Simulation summary

Task: estimate the PBE+D3(BJ) result for a sheet of InGaSSe (space group R3m) (3 layers).
Answer: cleavage energy 0.3 J/m²

Q: What does rev-vdW-DF2 give for a 2D sheet of Ge3SSeTe (space group #156) (3L)?
A: The cleavage energy is 1.2 J/m².